Crystal	Symmetry	Theory	Remark	Result
TiGe2O6	C2/c	DFT-HSE06	-	conventional cell volume 463.7 Å³; number of atoms in the cell 36; volume per atom 12.88 Å³
Ge3SiTe4Ti4	I-42m	vdW-DF3-opt2	doubtful: it relaxed to a cell whose proportions differ from the given one's by over 8%	conventional cell volume 488.2 Å³; number of formula units Z 2
Mg2O6SiZr	Pmm2	MACE-MPA-0+D3(BJ) (machine-learned potential)	-	conventional cell volume 120.7 Å³; number of atoms in the cell 10
Mo5Ti3	Im-3m	PET-OMAD-S (machine-learned potential)	-	conventional cell volume 243.7 Å³; number of atoms in the cell 16
N2OZr6	Pnnm	DFT-r2SCAN	-	conventional cell volume (18 atoms) 290.0 Å³
L10 AuCu	-	mBEEF	-	conventional cell volume (Z = 1) 28.41 Å³
Cd2IP3	C2/c	DFT-PBEsol	-	conventional cell volume 560.8 Å³; number of formula units Z 4; volume per atom 23.37 Å³
Al5Ga4K3	I-4m2	DFT-r2SCAN	-	conventional cell volume 595.2 Å³; number of formula units Z 2
AgCd2Y	Imm2	DFT-r2SCAN	-	conventional cell volume 173.1 Å³; number of atoms in the cell 8; volume per atom 21.63 Å³
calcite-type BInO3	-	MACE-MPA-0 (machine-learned potential)	-	conventional cell volume (hexagonal axes, Z = 6) 326.6 Å³; volume per atom 10.89 Å³
Ti3AlC2	P63/mmc	DFT-HSE06	-	conventional cell volume (Z = 2) 150.0 Å³; volume per atom 12.50 Å³
SnPSe3	C2/m	optB88-vdW	-	conventional cell volume (20 atoms) 589.1 Å³
NbAlCo4	F-43m	DFT-r2SCAN	-	conventional cell volume 284.9 Å³; number of atoms in the cell 24
AlCu2GaS3Se	P1	DFT-PBEsol	-	conventional cell volume 151.2 Å³; number of atoms in the cell 8; volume per atom 18.91 Å³
FeAl	P4/mmm	DFT-r2SCAN	-	conventional cell volume 25.26 Å³; number of formula units Z 1; volume per atom 12.63 Å³
N2SSn2	P6_3/mmc	DFT-PBE	doubtful	conventional cell volume (10 atoms) 153.5 Å³; volume per atom 15.35 Å³
Ge2K2PbTe4	C2/m	DFT-PBEsol	-	conventional cell volume 580.3 Å³; number of atoms in the cell 18; volume per atom 32.24 Å³
Mn2ZnO6	P-31m	DFT-r2SCAN	-	conventional cell volume (9 atoms) 86.68 Å³
Ag4CaIn2Sr5	C2/m	DFT (LDA)	-	conventional cell volume 651.5 Å³; number of formula units Z 2; volume per atom 27.14 Å³
Sn2ZnO3	P4/nmm	DFT (LDA)	-	conventional cell volume (Z = 2) 197.8 Å³
As3Ba3NbSe	Pnma	r2SCAN+rVV10	-	conventional cell volume (32 atoms) 1016 Å³
AlO3Y	R32	MACE-MPA-0 (machine-learned potential)	-	conventional cell volume (hexagonal axes) 351.6 Å³; number of formula units Z 6; volume per atom 11.72 Å³
CrB-type CaSi	-	DFT-HSE06	-	conventional cell volume (8 atoms) 189.9 Å³
Pt	Fm-3m	PET-OMat-S (machine-learned potential)	-	conventional cell volume (4 atoms) 62.51 Å³